DFT results

[PBEsol] CaPdSe2O6 (C2/c): volume = 14.5 Å³/atom